crystal & space group & method & result \\
\hline
NiCu2Al4 & I4/mmm, tetragonal & r2SCAN & intraband plasma frequency 6.55 eV; vF,rms 10.2 ×10⁵ m/s; interconnect figure of merit ρλ 12.2 ×10⁻¹⁶ Ω m²; minimum unscreened plasma frequency 6.46 eV; largest intraband plasma frequency 6.71 eV; resistivity–mean free path product along the best axis 11.9 ×10⁻¹⁶ Ω m² \\
Li2LaPuO2Se2 & P4mm, tetragonal & r2SCAN & effective density of states at the valence band edge at 300 K 7.8e+20 per cm³; spacing between the uppermost valence band and the next one of like spin 0.04 eV; energy spacing ΔE between the α- and β-spin valence-band tops 1.62 eV \\